Simulation summary

1. B2NP (I-42d): PET-MAD-S 1.6 (machine-learned potential) cell volume V (16 atoms) 137.9 Å³, volume per atom 8.621 Å³
2. Ge3Te4 (R-3m): vdW-DF3-opt2 cell volume V (hexagonal axes) 575.2 Å³, number of formula units Z 3
3. Ba3SrSe3Te (Pmmm): MACE-MPA-0 (machine-learned potential) cell volume V 299.7 Å³, number of formula units Z 1, volume per atom 37.46 Å³
4. Cu3Ti (Fm-3m): r2SCAN cell volume V (Z = 4) 202.4 Å³
5. EuMo2Si2B4 (Immm): PBE cell volume V (18 atoms) 225.5 Å³
6. Hf2Sn2Te3SSe4 (P1): r2SCAN cell volume V 425.6 Å³, number of atoms in the cell 12, volume per atom 35.46 Å³
7. PtAg5 (P-62m): r2SCAN cell volume V 101.3 Å³, number of formula units Z 1, volume per atom 16.88 Å³
8. Hf3TiAs4 (P3m1): r2SCAN cell volume V (8 atoms) 153.4 Å³
9. Ba2TlTaO6 (Fm-3m): PET-MAD-S 1.6 (machine-learned potential) cell volume V 600.5 Å³, number of atoms in the cell 40
10. GaY5N6 (Cm): PBE cell volume V (24 atoms) 396.2 Å³, volume per atom 16.51 Å³
11. MgAl3Si8 (R-3m): WC cell volume V (hexagonal axes) 640.3 Å³, number of atoms in the cell 36
12. Bi2SiO5 (Cmc21): r²SCAN+rVV10 cell volume V 439.0 Å³, number of formula units Z 4
13. HfSSe (P3m1): vdW-DF-cx cell volume V (3 atoms) 68.94 Å³
14. Cu3Pb (Pmmn): r2SCAN cell volume V (Z = 2) 124.6 Å³
15. LuVGe (I4/mmm): PBEsol cell volume V (Z = 4) 213.5 Å³
16. Pb2HfNbO6 (P4/mmm): PBE cell volume V 139.3 Å³, number of formula units Z 1
17. Cu5S2Cl2 (C2/m): r2SCAN cell volume V 307.4 Å³, number of formula units Z 2
18. Fe7Ga (P4/mmm): r2SCAN cell volume V 94.96 Å³, number of formula units Z 1
19. Al (Fm-3m): SCAN cell volume V (4 atoms) 64.22 Å³
20. Sn6SSe4Te (P3m1): r2SCAN cell volume V 336.8 Å³, number of formula units Z 1
21. InPb2ReO6 (Fm-3m): SevenNet-l3i5 (machine-learned potential) cell volume V (40 atoms) 558.7 Å³
22. Ga2AlAs3 (Imm2): PBE cell volume V 286.2 Å³, number of atoms in the cell 12
23. 1T-HfS2: r²SCAN+rVV10 cell volume V (3 atoms) 66.74 Å³, volume per atom 22.25 Å³
24. Li3Sc(BO3)2 (P21/c): r2SCAN cell volume V 229.9 Å³, number of atoms in the cell 24, volume per atom 9.580 Å³